Simulation summary

Calculations on a Pd/AlAs(110) stack with DFT (r2SCAN) yield an interface energy E_int of -1.80 J m⁻². Calculations on a Ho/AlGaAs2(001) stack with DFT (r2SCAN) yield an interface energy E_int of -2.85 J m⁻². Calculations on Ir2P on Ga2AsSb(110) with DFT (r2SCAN) yield an interface energy E_int of 0.70 J m⁻². Calculations on NiGe on Si(110) with DFT (r2SCAN) yield an interface energy E_int of 0.650 J m⁻². With DFT (r2SCAN), we obtain for a Hf3Rh5/6H-SiC(000-1) stack an interface energy E_int of 1.63 J m⁻². With DFT (r2SCAN), we obtain for a TaRu/4H-SiC(0001) stack an interface energy E_int of 1.21 J m⁻². Calculations on a Pt3Ga/SiGe(001) stack with DFT (r2SCAN) yield an interface energy E_int of -0.54 J m⁻². With DFT (r2SCAN), we obtain for a Hf/AlAs(001) stack an interface energy E_int of -0.05 J m⁻². Calculations on CoSn2 on 3C-SiC(110) with DFT (r2SCAN) yield an interface energy E_int of 2.01 J m⁻². With DFT (r2SCAN), we obtain for a Tb/CdSe(0001) stack an interface energy E_int of -3.08 J m⁻². With DFT (r2SCAN), we obtain for Lu on Ga2AsP(001) an interface energy E_int of -3.75 J m⁻². With DFT (r2SCAN), we obtain for Pt3Te4 on ZnO(000-1) an interface energy E_int of 1.28 J m⁻². With DFT (r2SCAN), we obtain for a NiSi/Ga2AsSb(001) stack an interface energy E_int of 1.11 J m⁻². With DFT (r2SCAN), we obtain for Sc3In on GaP(001) an interface energy E_int of -1.82 J m⁻². Calculations on a RhSn2/β-Ga2O3(100) stack with DFT (r2SCAN) yield an interface energy E_int of 1.39 J m⁻². Calculations on a V2C/GaN(0001) stack with DFT (r2SCAN) yield an interface energy E_int of 0.86 J m⁻². With DFT (r2SCAN), we obtain for HfRh on F-terminated diamond(111) an interface energy E_int of -4.26 J m⁻². With DFT (r2SCAN), we obtain for a TaPd2/H-terminated diamond(110) stack an interface energy E_int of 0.89 J m⁻². Calculations on a PdIn/GaAs(110) stack with DFT (r2SCAN) yield an interface energy E_int of 0.91 J m⁻². Calculations on a RhSi/ZnS(110) stack with DFT (r2SCAN) yield an interface energy E_int of 1.61 J m⁻². With DFT (r2SCAN), we obtain for a HfW2/c-BN(001) stack an interface energy E_int of 3.35 J m⁻². Calculations on a Cr/In2AsP(110) stack with DFT (r2SCAN) yield an interface energy E_int of 1.23 J m⁻². Calculations on a Ni2P/ZnO(000-1) stack with DFT (r2SCAN) yield an interface energy E_int of 1.21 J m⁻². With DFT (r2SCAN), we obtain for a VH2/β-Ga2O3(100) stack an interface energy E_int of 1.26 J m⁻².